Simulation summary

compound	symmetry	method	remark	result
Mg5ZrRh6	Cmmm	DFT (r2SCAN)	-	unscreened plasma energy of free electrons 5.30 eV; least unscreened plasma energy over polarisations 5.12 eV; lowest plasmon 14.84 eV; plasmonic quality −ε1/ε2 at 633 nm 0.17; sunlight absorbed by an opaque piece 38 %; daylight through a 10 nm film 27 %
Ag$_{4}$Mg$_{2}$Sr$_{3}$	C2/m	DFT (r2SCAN)	metallic, and in good metals electrons carry most of the heat	bulk over shear modulus 2.45; longitudinal sound speed 3.36 km/s; transverse sound speed 1.72 km/s; mean sound speed 1.93 km/s; Debye temperature 190 K; minimum lattice thermal conductivity 0.41 W/(m K)